{"compound": "Cs2S2O6", "space_group": "P63mc", "method": "DFT-r2SCAN", "unit-cell volume (20 atoms) [Å³]": 407.6}
{"compound": "Nb3CrN4", "space_group": "Imm2, No. 44", "method": "DFT-PBEsol", "unit-cell volume [Å³]": 160.3, "number of formula units Z": 2}
{"compound": "Co7Ge3Si", "space_group": "P-6m2, No. 187", "method": "SevenNet-l3i5 (machine-learned potential)", "unit-cell volume [Å³]": 132.5, "number of atoms in the cell": 11}
{"compound": "AgCu2Sb", "space_group": "P3m1", "method": "PW91", "unit-cell volume [Å³]": 210.5, "number of atoms in the cell": 12}
{"compound": "BeCO3", "space_group": "P21/c", "method": "r2SCAN+rVV10", "unit-cell volume (Z = 4) [Å³]": 183.0, "volume per atom [Å³]": 9.150}
{"compound": "MgZnS2", "space_group": "I-42d, No. 122", "method": "OFR2", "unit-cell volume [Å³]": 332.0, "number of atoms in the cell": 16, "volume per atom [Å³]": 20.75}
{"compound": "ThCN", "space_group": "C2/m, No. 12", "method": "DFT-r2SCAN", "unit-cell volume (Z = 4) [Å³]": 203.5}
{"compound": "Be2Hg2Se3Te", "space_group": "R3m, No. 160", "method": "DFT-PBEsol", "unit-cell volume (hexagonal axes) [Å³]": 569.7, "number of formula units Z": 3}
{"compound": "LuYO3", "space_group": "P2/m, No. 10", "method": "GAM", "unit-cell volume (10 atoms) [Å³]": 137.9, "volume per atom [Å³]": 13.79}
{"compound": "Co4PdNi", "space_group": "Amm2, No. 38", "method": "DFT-r2SCAN", "unit-cell volume [Å³]": 137.5, "number of formula units Z": 2}
{"compound": "CrFeAs2", "space_group": "P-3m1, No. 164", "method": "DFT-PBE", "unit-cell volume (Z = 1) [Å³]": 60.16}
{"compound": "BeZnSn2As4", "space_group": "I-4", "method": "HSEsol", "unit-cell volume (Z = 2) [Å³]": 370.1}